Computed values

Calculations on CdIrO<sub>3</sub> in Cmcm with MACE-MPA-0 (machine-learned potential) yield a unit cell volume (20 atoms) of 234.7 Å³ and a volume per atom of 11.73 Å³. With r²SCAN, we obtain for Cs<sub>2</sub>PtF<sub>6</sub> in Fm-3m a unit cell volume (Z = 4) of 737.0 Å³.